Computed values

r2SCAN run on Ni6BeSi (space group P4/mmm) finished: total spin moment = 1.89 μB/formula unit
r2SCAN+D4 run on Zn3SCl4 (space group I-4m2) finished: total magnetic moment per formula unit = 0.00 μB